First-principles data

C2 Si1 Zr1 (#160) by DFT (PBEsol) → formation energy 0.03 eV per atom
Sb1 Te1 V2 (#25) by DFT (PBEsol) → formation energy -0.11 eV per atom
Sr2FeNbO6 (P4/mbm) by r²SCAN+U → formation energy -2.93 eV per atom
Cl4 Na1 Rb2 Tl1 (#166) by r²SCAN+rVV10 → formation energy -1.91 eV per atom
Ba1 O4 Sb2 (#2) by DFT (r2SCAN) → formation energy -1.90 eV per atom
yttrium trihydride (#139) by DFT (r2SCAN) → formation energy -0.63 eV per atom [lab value: YH3 (P-3c1): formation enthalpy -64 kcal/mol (298.15 K)]
As2 Cr1 Ti1 (#164) by DFT (r2SCAN) → formation energy -0.73 eV per atom
lithium sodium sulfate (#159) by DFT (r2SCAN) → formation energy -1.97 eV per atom
H2 I2 Pt1 Rb2 (#25) by r²SCAN+rVV10 → formation energy -0.78 eV per atom
cristobalite-type boron phosphate (#82) by PBE0 → formation energy -2.42 eV per atom
Mo2AlN (P63/mmc) by DFT (PBE) (remark: doubtful: it includes the strain energy of another functional's geometry) → formation energy -0.30 eV per atom
sodium zinc phosphate (#82) by DFT (PBEsol) → formation energy -2.10 eV per atom